Crystal & Symmetry & Case & Functional & Remark & Result \\
\hline
C$_{8}$H$_{5}$LiO$_{4}$ & P2$_{1}$/c & - & r2SCAN+rVV10 & - & hull distance 156 meV/atom; cohesive energy per atom 5.43 eV/atom; theoretical density 1.72 g/cm^3 \\
CoNi$_{4}$Zn$_{2}$Si$_{8}$ & C2/m & spin-orbit: if heavy & r2SCAN with the coupling to phonons & - & Sommerfeld coefficient γ (r2SCAN, SOC-corrected where applicable) 14.46 mJ/(mol K²) \\
Mn$_{13}$FeSi$_{2}$O$_{22}$ & P-3m1 & - & HSE06 hybrid DFT & - & calculated E$_{g}$ 0.0 eV \\
La$_{2}$Pd$_{2}$Ag$_{3}$ & C2/m & - & r2SCAN meta-GGA & - & magnitude of the Pd quadrupole coupling constant 232 MHz; highest Pd NQR frequency 64.7 MHz \\
GaAs & - & defect pair of substitutional Si on the Ga site and substitutional Si on the As site (Si$_{Ga}$–Si$_{As}$) & r2SCAN meta-GGA & - & pairing energy (positive = bound) for Si$_{As}^{-}$ + Si$_{Ga}^{+}$ → (Si$_{As}$-Si$_{Ga}$)$^{0}$ 0.58 eV \\
Mg$_{2}$PN$_{3}$ & Cmc2$_{1}$ & Mg vacancy (V$_{Mg}$) & r2SCAN with HSE06 band edges & further charges may be stable & no. of unpaired e⁻ (charge -1) 1; no. of unpaired e⁻ (charge -2) 0.00 \\
PtTe$_{3}$ & R-3m & - & r2SCAN+rVV10, for the best-conducting or the mean polarisation & above a zero of ε1 at 6.61 eV that is too damped to count & ħω_p of the lowest plasmon (most conductive polarisation or polarisation average) 18.62 eV \\
NiSb$_{2}$/c-BN (001) Schottky contact & - & - & r2SCAN with HSE06 band edges & this method failed its lab check & n-SBH 2.57 eV; p-SBH 3.21 eV \\
Na$_{2}$Li$_{2}$MoO$_{4}$ & P-1 & - & r2SCAN+U & - & hull distance 16 meV/atom; theoretical density 3.55 g/cm^3 \\
KAuSe2O8 & P-1 & on the lattice of RbAuSe2O8 & DFT (PBEsol) & - & lowest optical phonon frequency at Γ (imaginary shown as negative) 27.22 cm⁻¹; ε$_{∞}$ (isotropic average) 3.263; long-wavelength refractive index n$_{∞}$ averaged over polarisation directions 1.806 \\
Ba$_{4}$MgS$_{5}$ & R-3m & - & r2SCAN+D3(BJ) & - & hole eff. mass (directional harmonic avg.) 0.862 mₑ \\
MgIn2SnO6 & R3 & - & r2SCAN meta-GGA & without LO-TO splitting & highest optical phonon frequency at Γ 636 cm⁻¹ \\
KBr (100)/Ag$_{2}$ZnSiS$_{4}$ (010), fit 2 & - & - & r2SCAN+rVV10 with HSE06 band edges & - & VBO (KBr − Ag$_{2}$ZnSiS$_{4}$) -0.819 eV; CBO (KBr − Ag$_{2}$ZnSiS$_{4}$) 1.72 eV \\
FeMgIn3 & Pm-3m & - & OFR2 & not the ground state; doubtful & average DOS within approximately ±0.2 eV of the Fermi level 0.605 states/eV per atom \\
Cs2H2Po & C2/c & - & r2SCAN+rVV10 & - & average Bader charge of Cs 0.73 e; average Bader charge of H -0.02 e; average Bader charge of Po -1.41 e \\
VCrGa & I4mm & - & r2SCAN with spin–orbit coupling & - & local orbital moment on V for spin quantisation along the c axis -0.020 Bohr magnetons; local orbital moment on V for spin quantisation along the a axis -0.019 Bohr magnetons \\